First-principles data

At the DFT-r2SCAN level, the (001) surface of FeSb2O6 [P42/mnm] (ending in half a plane of FeO2 over SbO2) shows a WF of 5.48 eV.

According to DFT (LDA), the (100) platinum monoboride surface [I4/mmm] (5.7 Å thin film) has a WF of 5.17 eV.